First-principles data

C8H12N2O3 (P-1); r2SCAN+rVV10 shifted to the HSE06 gap; long-wavelength refractive index: 1.75; electronic dielectric constant: 3.06; index of refraction at 589 nm: 1.80; static electronic birefringence: 0.374; Δn(589 nm): 0.431; Abbe's number: 19
C6H2Ag2N2O4 (P43); r2SCAN+rVV10 shifted to the HSE06 gap; long-wavelength refractive index: 2.00; electronic dielectric constant: 3.99; index of refraction at 589 nm: 2.08; static electronic birefringence: 0.248; Δn(589 nm): 0.292; Abbe's number: 14